* LuNaK₂F₆ (#87): GGA-PBEsol atomic volume 16.0 A^3/atom
* Pd₇Nb₆ (#166): r2SCAN+rVV10 atomic volume 16.2 A^3/atom
* Sr2AuSn (P4/mmm): r²SCAN atomic volume 30.6 A^3/atom
* Ga₂Al₂BaO₇ (#176), at 3 GPa: GGA-PBEsol atomic volume 12.0 A^3/atom
* NiPd2O3 (P42/mmc): r2SCAN+U atomic volume 12.0 A^3/atom
* Ni₄Y₃Ge₂Si₂ (#71): r²SCAN atomic volume 16.2 A^3/atom
* C₉H₁₁Cu₂N₁₅ (#2): r2SCAN+rVV10 atomic volume 10.4 A^3/atom
* HgCsTe₂ (#66): r2SCAN+rVV10 atomic volume 41.4 A^3/atom
* GaPt₄Fe₃ (#123): r²SCAN atomic volume 14.1 A^3/atom
* BiY₂O₂ (#139), +4.5% axial strain in the [100] direction: GGA-PBEsol atomic volume 19.9 A^3/atom
* TaHfVS₆ (#146): r2SCAN+D3(BJ) atomic volume 20.1 A^3/atom
* Cr₂W (#227): HSE06 atomic volume 12.7 A^3/atom